According to DFT-r2SCAN, neutral interstitial lithium (Liᵢ) in HgRbCsF₆ (P3m1) (27-atom supercell, referenced to the pure elements) (remark: doubtful) has a ΔEf of -5.5 eV.
At the r²SCAN+rVV10 with HSE06 band edges level, cubic Li₂AgSb(110) with a hexagonal BN(0001) overlayer shows a hole barrier from BN into Li₂AgSb of -4.26 eV and an electron barrier from Li₂AgSb into BN of 0.596 eV.
At the HLE17 level, C₃H₆N₈ (P1̄) (pressure: 4 GPa) shows a computed direct band gap of 4.215 eV.
According to GFN1-xTB (tight binding), TiSi₃C₄ (Amm2) has a Debye temperature from elastic constants of 795.4 K.
At the HSE06 + spin-orbit coupling level, AgVTeO6 (P-31c) shows an equilibrium electron-hole pair density of the undoped crystal at 600 K of 7.6e+15 per cm³ and an equilibrium electron-hole pair density of the undoped crystal at 900 K of 5.2e+17 per cm³.
At the DFT-r2SCAN level, Zn₂CuZr₂ (C2/m) shows a plasma energy of 2.78 eV, a √⟨v_F²⟩ of 2.66 ×10⁵ m/s, an electrical resistivity times electron MFP of 18.4 ×10⁻¹⁶ Ω m², a smallest principal plasma frequency of 2.48 eV, a maximum Drude plasma frequency of 3.13 eV and a ρλ product along the best axis of 14.6 ×10⁻¹⁶ Ω m².
At the DFT-r2SCAN level, ZnNi₉Mo₂ (P4/mmm) shows a width of the hyperbolic region of 0.00 eV and an average interband dielectric loss factor ε″ over the 800–2500 nm band of 59.
According to DFT-r2SCAN, InAl2P2As (I-4m2) (on the lattice of GaAl2P2As) has a computed direct band gap of 2.029 eV.